Computed values

## monoclinic NbSbO$_{4}$ (Cc), wavelength: 1550
at 1550 nm, r2SCAN carried to HSE06's gap by Miller's rule results
maximum phase-matched effective nonlinear coefficient at 1550 nm: 7.56 pm/V
phase-matched figure of merit d_eff²/n³ at 1550 nm: 4.51 pm²/V²
Kurtz–Perry effective NLO coefficient d$_{KP}$ at a fundamental wavelength of 1550 nm: 8.43 pm/V
maximum SHG coefficient d for parallel pump and harmonic polarizations at 1550 nm: 18.11 pm/V